Simulation summary

| compound | symmetry | method | remark | largest atomic magnetic moment [Bohr magnetons] | saturation magnetic polarisation Js [T] | magnetic energy difference ΔE = E_other − EFM (lowest-energy other order) [meV per magnetic atom] |
|---|---|---|---|---|---|---|
| Br6Cs2NaU | Fm-3m, no. 225 | r²SCAN+rVV10 | the magnetic order is undecided | 2.75 | 0.09 | 0.0 |